First-principles data

C10H10N4O (space group Cc) by r2SCAN+rVV10 -> C46 0.4 GPa
SrZn(OH)4·H2O (space group P-1, No. 2) by r2SCAN -> computed E_g 4.2 eV